Formula & Space group & Functional & Result \\
\hline
CuIn4AlSe8 & P-42m & DFT (r2SCAN) & volume of the conventional unit cell (14 atoms) 385.1 Å³; volume per atom 27.51 Å³ \\
Zr8Fe3Pt & C222 & DFT (r2SCAN) & volume of the conventional unit cell 460.2 Å³; number of atoms in the cell 24 \\
Ti5SnTe3 & Cm & DFT-PBEsol & volume of the conventional unit cell 371.2 Å³; number of formula units Z 2 \\
Ta2Si3As & Pmma & DFT (r2SCAN) & volume of the conventional unit cell 188.3 Å³; number of formula units Z 2; volume per atom 15.69 Å³ \\
LaInS2 & R-3m & hybrid DFT (HSE06) & volume of the conventional unit cell (hexagonal axes) 348.6 Å³; number of formula units Z 3; volume per atom 29.05 Å³ \\
Nb6MoOs & Pmmm & DFT (r2SCAN) & volume of the conventional unit cell 136.6 Å³; number of formula units Z 1; volume per atom 17.07 Å³ \\
SnGe5C6 & P31m & DFT-PBEsol & volume of the conventional unit cell (Z = 1) 149.8 Å³ \\
Sr2MgAlIn2 & P1 & vdW-DF3-opt2 & volume of the conventional unit cell (6 atoms) 169.8 Å³ \\
NaSmUO5 & P2_1/c & DFT (r2SCAN) & volume of the conventional unit cell 457.0 Å³; number of atoms in the cell 32; volume per atom 14.28 Å³ \\
CaCu2Au3 & P6/mmm & vdW-DF2 & volume of the conventional unit cell (Z = 1) 127.2 Å³ \\
LiAg3 & Pm-3m & r2SCAN+D3(BJ)-ATM & volume of the conventional unit cell (4 atoms) 64.96 Å³ \\
Ru2Ga2Ge & P-3m1 & DFT-PBEsol & volume of the conventional unit cell 76.93 Å³; number of atoms in the cell 5 \\
Cs2MgI2Cl2 & I4/mmm & hybrid DFT (HSE06) & volume of the conventional unit cell (Z = 2) 532.5 Å³; volume per atom 38.04 Å³ \\
Nb2Cr4Si3C3 & C2/c & DFT (r2SCAN) & volume of the conventional unit cell (48 atoms) 541.0 Å³; volume per atom 11.27 Å³ \\
sodium hexachloropalladate(IV) & R-3 & rev-vdW-DF2 & volume of the conventional unit cell (hexagonal axes) 629.4 Å³; number of formula units Z 3 \\
Mo4SSe3Te4 & P3m1 & DFT (LDA) & volume of the conventional unit cell 261.2 Å³; number of formula units Z 1 \\